First-principles data

At the r2SCAN meta-GGA level, a random solid solution of RhMn₀.₇₅In₀.₂₅ (Pm-3m) shows an alloy formation energy relative to the end members of -10.0 meV per atom, a regular-solution coefficient of the mixing energy of -0.106 eV per shared site, a mass density of 9.80 g/cm^3 and a (V − V_Vegard)/V_Vegard of 0.6 %.
According to r2SCAN meta-GGA, a random solid solution of Mo₃Si₀.₅Ga₀.₅ (Pm-3n) has an alloy formation energy relative to the end members of -2.3 meV per atom, a regular-solution coefficient of the mixing energy of -0.036 eV per shared site, a mass density of 9.44 g/cm^3 and a (V − V_Vegard)/V_Vegard of 0.0 %.
According to r2SCAN meta-GGA, a random solid solution of Ti₀.₃₇₅Zr₀.₆₂₅O₂ (P2₁/c) has an alloy formation energy relative to the end members of 26.2 meV per atom, a regular-solution coefficient of the mixing energy of 0.335 eV per shared site, a mass density of 5.32 g/cm^3 and a (V − V_Vegard)/V_Vegard of 1.5 %.
According to r2SCAN+rVV10, a random solid solution of Cu₂CdSnTe₃S (I-42m) has an alloy formation energy relative to the end members of 23.6 meV per atom, a regular-solution coefficient of the mixing energy of 0.251 eV per shared site, a mass density of 5.88 g/cm^3 and a (V − V_Vegard)/V_Vegard of -0.2 %.
At the r2SCAN+U level, a random solid solution of LaSc₀.₃₇₅Ti₀.₆₂₅O₃ (Pnma) shows an alloy formation energy relative to the end members of 3.3 meV per atom, a regular-solution coefficient of the mixing energy of 0.070 eV per shared site, a mass density of 6.02 g/cm^3 and a (V − V_Vegard)/V_Vegard of 0.0 %.
According to r2SCAN meta-GGA, a random solid solution of Rh₀.₅Ga₁.₅O₃ (R-3c) has an alloy formation energy relative to the end members of 17.5 meV per atom, a regular-solution coefficient of the mixing energy of 0.234 eV per shared site, a mass density of 6.84 g/cm^3 and a (V − V_Vegard)/V_Vegard of 0.4 %.
According to r2SCAN meta-GGA, a random alloy of Sc0.25Hf0.75CoGe (Pnma) has an alloy formation energy relative to the end members of 1.3 meV per atom, a regular-solution coefficient of the mixing energy of 0.020 eV per shared site, a net spin moment m_s of 0.25 μB per atom, a mass density of 10.1 g/cm^3 and a (V − V_Vegard)/V_Vegard of -0.1 %.
At the r2SCAN+U level, a random solid solution of Sr₃V₀.₂₅Ti₁.₇₅O₇ (I4/mmm) shows an alloy formation energy relative to the end members of -1.6 meV per atom, a regular-solution coefficient of the mixing energy of -0.090 eV per shared site, a net spin moment m_s of 0.00 μB per atom, a mass density of 5.06 g/cm^3 and a (V − V_Vegard)/V_Vegard of 0.0 %.
At the r2SCAN meta-GGA level, a random solid solution of Lu₁.₇₉₂La₀.₂₀₈O₃ (Ia-3) shows an alloy formation energy relative to the end members of 18.4 meV per atom, a regular-solution coefficient of the mixing energy of 0.492 eV per shared site, a mass density of 9.06 g/cm^3 and a (V − V_Vegard)/V_Vegard of -0.1 %.
According to r2SCAN meta-GGA, a random solid solution of Ca₀.₇₆₇Sc₀.₂₃₃Si (Cmcm) has an alloy formation energy relative to the end members of 61.7 meV per atom, a regular-solution coefficient of the mixing energy of 0.690 eV per shared site, a mass density of 2.59 g/cm^3 and a (V − V_Vegard)/V_Vegard of -0.6 %.
At the r2SCAN meta-GGA level, a random alloy of W0.5Cr0.5 (Im-3m) shows an alloy formation energy relative to the end members of 167.6 meV per atom, a regular-solution coefficient of the mixing energy of 0.670 eV per shared site, a mass density of 13.71 g/cm^3 and a (V − V_Vegard)/V_Vegard of -0.8 %.
At the r2SCAN+U level, a random solid solution of Al₀.₂₅V₁.₇₅O₃ (C2/c) shows an alloy formation energy relative to the end members of 16.0 meV per atom, a regular-solution coefficient of the mixing energy of 0.365 eV per shared site, a mass density of 4.80 g/cm^3 and a (V − V_Vegard)/V_Vegard of 0.2 %.
At the r2SCAN meta-GGA level, a random solid solution of V₃Ge₀.₂₅As₀.₇₅ (Pm-3n) shows an alloy formation energy relative to the end members of -2.8 meV per atom, a regular-solution coefficient of the mixing energy of -0.060 eV per shared site, a net spin moment m_s of 0.00 μB per atom, a mass density of 7.21 g/cm^3 and a (V − V_Vegard)/V_Vegard of 0.1 %.
At the r2SCAN meta-GGA level, a random alloy of CuAl0.733Rh0.267O2 (R-3m) shows an alloy formation energy relative to the end members of 2.3 meV per atom, a regular-solution coefficient of the mixing energy of 0.046 eV per shared site, a mass density of 5.72 g/cm^3 and a (V − V_Vegard)/V_Vegard of -0.1 %.
At the r2SCAN+rVV10 level, a random solid solution of Mg₀.₈₉₁Hg₀.₁₀₉S (F-43m) shows an alloy formation energy relative to the end members of 1.5 meV per atom, a regular-solution coefficient of the mixing energy of 0.031 eV per shared site, a mass density of 2.75 g/cm^3 and a (V − V_Vegard)/V_Vegard of -0.1 %.
According to r2SCAN+U, a random solid solution of Co₀.₅Ni₀.₅Ta₂O₆ (P4₂/mnm) has an alloy formation energy relative to the end members of 0.1 meV per atom, a regular-solution coefficient of the mixing energy of 0.005 eV per shared site, a net spin moment m_s of 0.00 μB per atom, a mass density of 8.36 g/cm^3 and a (V − V_Vegard)/V_Vegard of 0.0 %.
According to r2SCAN meta-GGA, a random solid solution of Sc₀.₁₂₅Al₁.₈₇₅O₃ (R-3c) has an alloy formation energy relative to the end members of 21.2 meV per atom, a regular-solution coefficient of the mixing energy of 0.903 eV per shared site, a mass density of 3.98 g/cm^3 and a (V − V_Vegard)/V_Vegard of 0.1 %.
At the r2SCAN+rVV10 level, a random solid solution of Al₀.₀₆₂Sc₁.₉₃₈Te₃ (Fddd) shows an alloy formation energy relative to the end members of 4.8 meV per atom, a regular-solution coefficient of the mixing energy of 0.396 eV per shared site, a mass density of 5.28 g/cm^3 and a (V − V_Vegard)/V_Vegard of 0.0 %.
At the r2SCAN meta-GGA level, a random alloy of AlRhO3 (R-3c) shows an alloy formation energy relative to the end members of 54.7 meV per atom, a regular-solution coefficient of the mixing energy of 0.547 eV per shared site, a mass density of 6.16 g/cm^3 and a (V − V_Vegard)/V_Vegard of 0.9 %.
At the r2SCAN meta-GGA level, a random alloy of Ba4Nb1.25Ta0.75O9 (P63/m) shows an alloy formation energy relative to the end members of -0.2 meV per atom, a regular-solution coefficient of the mixing energy of -0.007 eV per shared site, a mass density of 5.91 g/cm^3 and a (V − V_Vegard)/V_Vegard of -0.1 %.
According to r2SCAN meta-GGA, a random alloy of Cu2HgGe0.867Sn0.133S4 (I-42m) has an alloy formation energy relative to the end members of 1.4 meV per atom, a regular-solution coefficient of the mixing energy of 0.097 eV per shared site, a mass density of 5.53 g/cm^3 and a (V − V_Vegard)/V_Vegard of 0.0 %.
At the r2SCAN meta-GGA level, a random alloy of ScPd2Sn0.25Al0.75 (Fm-3m) shows an alloy formation energy relative to the end members of -0.9 meV per atom, a regular-solution coefficient of the mixing energy of -0.019 eV per shared site, a mass density of 7.82 g/cm^3 and a (V − V_Vegard)/V_Vegard of 0.1 %.
At the r2SCAN+rVV10 level, a random solid solution of MoSe₁.₅₁₄S₀.₄₈₆ (R3m) shows an alloy formation energy relative to the end members of 1.3 meV per atom, a regular-solution coefficient of the mixing energy of 0.011 eV per shared site, a mass density of 6.38 g/cm^3 and a (V − V_Vegard)/V_Vegard of 0.4 %.
At the r2SCAN meta-GGA level, a random solid solution of Mg₂Ge₀.₁₁₄Si₀.₈₈₆ (Fm-3m) shows an alloy formation energy relative to the end members of 0.0 meV per atom, a regular-solution coefficient of the mixing energy of 0.000 eV per shared site, a mass density of 2.13 g/cm^3 and a (V − V_Vegard)/V_Vegard of 0.0 %.